Calculations on Ca2 O5 Ti1 Zn1 (space group No. 62) with r²SCAN+rVV10 yield an electron self-trapping energy of 0.07 eV and a depth of the self-trapped electron's level of 0.69 eV.
With r2SCAN, we obtain for Ge1 Hf1 O4 (space group No. 5) an electron self-trapping energy of 1.19 eV, a depth of the self-trapped electron's level of 2.61 eV and a self-trapping energy of an electron on a metal or metalloid of 1.19 eV.